Computed values

V6WPd (I4/mmm, #139)
functional: mBEEF
volume of the unit cell: 215.6 Å³
number of atoms in the cell: 16

Ca3PtN (Pm-3m, #221)
functional: r2SCAN+rVV10
volume of the unit cell (5 atoms): 104.8 Å³

SrInAs (P-6m2, #187)
functional: DFT-r2SCAN
conventional cell volume: 86.65 Å³
number of atoms in the cell: 3

Ca2Y2CSb2 (P-6m2, #187)
functional: PET-MAD-S 1.6 (machine-learned potential)
unit cell volume: 204.3 Å³
number of atoms in the cell: 7

Ir3B2 (R-3c, #167)
functional: DFT-r2SCAN
unit cell volume (hexagonal axes): 351.3 Å³
number of atoms in the cell: 30
volume per atom: 11.71 Å³

Fe4Co3Ni (Im-3m, #229)
functional: DFT-r2SCAN
unit-cell volume (Z = 2): 182.7 Å³

LaNiAs2 (Cmcm, #63)
functional: DFT-r2SCAN
conventional cell volume: 315.7 Å³
number of formula units Z: 4

C6H12P2O8 (P-1, #2)
functional: rVV10
volume of the unit cell: 294.7 Å³
number of atoms in the cell: 28

InAl3PSb3 (Pmm2)
functional: PET-OMat-S (machine-learned potential)
unit cell volume (8 atoms): 231.4 Å³

C24H30N2O6 (P1)
functional: r2SCAN+rVV10
cell volume: 546.2 Å³
number of atoms in the cell: 62
volume per atom: 8.810 Å³

Fe4CoPt5 (P4/mmm)
functional: EAM (force field)
unit-cell volume: 128.5 Å³
number of formula units Z: 1

BaBeGeO4 (Cm, #8)
functional: DFT-r2SCAN
unit cell volume: 202.2 Å³
number of atoms in the cell: 14
volume per atom: 14.44 Å³